Simulation summary

compound; space group; system; method; remark; result; experiment
Sr2IrCu3Ga4; P-4m2, tetragonal; -; DFT-r2SCAN; -; "elastic constant C11 118 GPa; elastic constant C12 34.9 GPa; elastic constant C13 68.9 GPa; elastic constant C33 104 GPa; elastic constant C44 45.7 GPa; elastic constant C66 20.0 GPa"; -
ErIr3B2; P6/mmm; -; DFT-r2SCAN; -; "rigidity modulus 136 GPa; Young's modulus of elasticity 349 GPa; lateral contraction ratio ν 0.28; density ρ 16 g/cm^3; K 268 GPa; AU 0.40"; ErIr3B2 (C2/m): density 16.16 g/cm³ (calculated from unit cell, X-ray diffraction)
MnFeAu4Zn2; P4/mmm, tetragonal; -; DFT-PBEsol; -; "electronic density of states near the Fermi level (within about 0.2 eV) 0.495 states/eV per atom; near-EF spin polarization -40.59 %; largest on-site spin moment 3.761 Bohr magnetons"; -
CaZrO3; Pbam, orthorhombic; -; DFT-r2SCAN; -; "B/G 1.81; longitudinal acoustic velocity 7.88 km s⁻¹; shear-wave speed cs 4.45 km s⁻¹; average sound velocity 4.95 km s⁻¹; characteristic Debye temperature Θ 625 K; minimum lattice thermal conductivity 1.7 W/m·K"; -
glassy W75Hf11Ni8Si6; -; -; DFT-r2SCAN; "a learned potential made the glass; some cells are partly ordered; this method failed its lab check"; "total thermal conductivity k (100 K) 1.98 W/m·K; total thermal conductivity k (150 K) 2.82 W/m·K; total thermal conductivity k (200 K) 3.63 W/m·K; total thermal conductivity k (250 K) 4.44 W/m·K; total thermal conductivity k (400 K) 6.90 W/m·K; total thermal conductivity k (500 K) 8.55 W/m·K"; -
FrTlCl3; Fm-3m, cubic; -; r²SCAN+rVV10; -; "NN Tl–Cl separation 2.60 Å; NN Fr–Cl separation 3.92 Å"; -
CuAl3P2Se2; P-4m2; -; r²SCAN + SOC; The undoped crystal's own electrons and holes change the coefficient by 10 μV/K or more up to 10¹⁸ per cm³ at 900 K, and the second set's often at heavier doping and lower temperature too. Those values hang on the gap, and on giving electrons and holes the same relaxation time. r2SCAN usually makes a gap too narrow. HSE06 gives these bands a gap of 1.87 eV; "S (undoped, τ ∝ 1/DOS, 600 K) -976 uV/K; S (undoped, τ ∝ 1/DOS, 900 K) -660 uV/K"; -
VRuIrGa; F-43m, cubic; -; DFT-r2SCAN; -; "intraband plasma frequency 2.38 eV; Fermi velocity vF (rms) 2.09 ×10⁵ m/s; resistivity–mean free path product (ρλ) 18.5 ×10⁻¹⁶ Ω m²; current spin polarization 93 %"; -
LiPa9O20; P-1; -; DFT-r2SCAN; -; net magnetic moment μ 0.20 μB/atom; -
BaSrCuO3; C2/m, monoclinic; 300 K; DFT-r2SCAN; -; "single-grain lattice thermal conductivity κl (a axis, 100 nm grain) 3.2 W/m·K; b-axis κph within one 100 nm crystallite 4.5 W/m·K; lattice thermal conductivity along the c axis within a single 100 nm grain 3.0 W/m·K"; -
RuB2 (001) on GdTaO4 (11-1); -; -; r²SCAN+rVV10 with HSE06 band edges; "this method failed a lab check: a barrier's change between two metals on one substrate; 4f levels left out"; "Schottky barrier Φn 1.44 eV; Schottky barrier Φp 4.16 eV"; -
Ti6Rh7Al16; Fm-3m, cubic; substitutional Co on the Rh site (CoRh) (site 1 of 2), on 1 of 7 sublattice sites; DFT (LDA); -; electronic density of states near the Fermi level (within about 0.4 eV) 0.562 states/eV per atom; -
Mg6PdSn2; P-62m, hexagonal; -; DFT-r2SCAN; -; "Pd 4d orbital occupancy per atom 9.7; centroid of the occupied Pd 4d PDOS (EF = 0) -3.38 eV; Sn 5s orbital occupancy per atom 1.8; centroid of the occupied Sn 5s PDOS (EF = 0) -7.38 eV; Sn 5p orbital occupancy per atom 4.0; centroid of the occupied Sn 5p PDOS (EF = 0) -2.60 eV"; -
CrAs2Se6; R3, rhombohedral; +1.6% biaxial strain parallel to (0001); rev-vdW-DF2; -; "electronic density of states near the Fermi level (within about 0.2 eV) 0.473 states/eV per atom; near-EF spin polarization 84.91 %; largest on-site spin moment 2.410 Bohr magnetons; energy difference ΔE with respect to the unstrained lattice 1.785 meV atom⁻¹; ⟨σ∥⟩ (tension positive) 0.777 GPa"; -
monoclinic SrAl2O4; -; -; DFT-r2SCAN; -; "B/G 1.77; longitudinal acoustic velocity 6.53 km s⁻¹; shear-wave speed cs 3.70 km s⁻¹; average sound velocity 4.12 km s⁻¹; characteristic Debye temperature Θ 513 K; minimum lattice thermal conductivity 1.4 W/m·K"; -
Pt4Pd3In; I4/mmm, tetragonal; -; DFT-HSE06; -; theoretical electronic band gap 0.00 eV; -
AgMoTeO6; P-31c, trigonal; -; DFT-r2SCAN; -; net magnetic moment μ 0.00 μB/atom; -
calcite CaCO3; -; -; DFT (LDA); -; bulk elastic modulus 92 GPa; bulk modulus 70.2 GPa (calcite, isotropic average, wave velocity)
Mn2Ti2O5Br2; I4/mmm, tetragonal; -; r²SCAN+U+rVV10; -; atomic volume 15.9 Å³ per atom; -
Ca2Pd3CuAl4; P-4m2, tetragonal; -; DFT-r2SCAN; -; "average net Bader charge per Ca atom 1.43 e; average net Bader charge per Pd atom -2.46 e; average net Bader charge per Cu atom -1.19 e; average net Bader charge per Al atom 1.43 e"; -
LiTiHF6; P1, triclinic; -; DFT-r2SCAN; -; "density ρ 2.71 g/cm^3; cohesive energy Ec 4.64 eV per atom"; -
rhombohedral EuOF; -; -; DFT-r2SCAN; without LO-TO splitting; highest phonon wavenumber at q = 0 (without LO–TO splitting) 432 cm-1; -
NaNi2SnTe2; P-6m2; -; DFT-r2SCAN; -; "density ρ 6.51 g/cm^3; cohesive energy Ec 3.47 eV per atom; D(EF) 0.353 per eV per atom"; -
cation-ordered wurtzite Zn3WN4; -; -; DFT-r2SCAN; -; "electronic dielectric constant 6.34; lattice contribution to the permittivity ε_latt 5.98; refractive index n 2.52; Δn 0.094; electronic zero-frequency reflectivity R(0) 0.186; αel 14.9 Å³ per formula unit"; -
61.9Nb2O5·17.1La2O3·11.4Bi2O3·9.5SiO2 glass; -; -; r²SCAN+rVV10; "a learned potential made the glass; this method failed its lab check; its conductivities tend to be low"; "Allen–Feldman (AF) thermal conductivity at room temperature 0.680 W/m·K; thermal diffusivity (300 K) 0.316 mm²/s"; -
RbUI2Br8; P-1, triclinic; -; r²SCAN+rVV10; -; theoretical electronic band gap 1.27 eV; -
CsPr(SeO4)2; P-3; -; DFT-r2SCAN; -; "basal-plane hole effective mass 6.1 mₑ; effective hole mass along the crystallographic c axis 6.4 mₑ"; -
SrZnSi; P63/mmc, hexagonal; -; DFT-r2SCAN; -; "interband imaginary permittivity ε″ at 3 eV 8.3; interband imaginary permittivity ε″ at 5 eV 6.9"; -
Ti3Fe2Co; P4/mmm; -; DFT-r2SCAN; -; "site-projected magnetic moment of Fe 1.25 Bohr magnetons; site-projected magnetic moment of Co 1.30 Bohr magnetons"; -
RhZn2Al6; P-62m, hexagonal; -; HISS; -; atomic volume 15.3 Å³ per atom; -
BaPb3; R-3m, rhombohedral; +0.75% [0001] uniaxial strain; DFT-r2SCAN; -; "unit-cell parameter a 7.377 Å; unit-cell edge length c 26.30 Å; density ρ 9.149 g/cm^3; nearest-neighbor distance averaged over all atoms 3.381 Å; shortest Ba–neighbor distance in the first coordination shell 3.689 Å; distance from Ba to its farthest first-shell neighbor 3.770 Å"; "unstrained BaPb3 (Mg3In type, R-3m): density 9.62 g/cm³ (single crystal, X-ray density, single-crystal X-ray diffraction); unstrained BaPb3 (hR9, R-3m): a = 7.287, c = 25.77 Å"
Al28.57Mg14.29O57.14 glass (at.%); -; interstitial C atom (C_i); DFT-HSE06; "this method missed its lab check; a learned potential made the glass; often inside a band"; "1σ site-to-site variation in the vertical trap level above EV, charge state change 0 to -1 0.38 eV; 1σ site-to-site variation in the vertical trap level above EV, charge state change -1 to -2 0.21 eV"; -